Calculated properties

r2SCAN + spin-orbit coupling run on C₁₀H₁₀N₄S in #2 finished: SOC-induced valence-band spin splitting = 0.00 meV, VB spin-splitting coefficient α = 0.00 eV Å, magnitude of the conduction-band spin splitting = 0.00 meV, linear spin-splitting coefficient of the conduction band = 0.00 eV Å
r2SCAN+rVV10 with HSE06 band edges run on AgCu2NbSe4 in P-42m, Sr on Ag's site, in the growth that favours it most finished: formation energy at the VBM for charge state +1 = 1.13 eV, formation energy at the VBM for charge state 0 = 2.73 eV, formation energy at the VBM for charge state -1 = 5.12 eV
r2SCAN meta-GGA run on MnCuAu₂ in #59 finished: B_0 = 135 GPa
r2SCAN meta-GGA run on Au₂Al₂Sn in #139 finished: ρλ along the worst axis = 12.2 ×10⁻¹⁶ Ω m²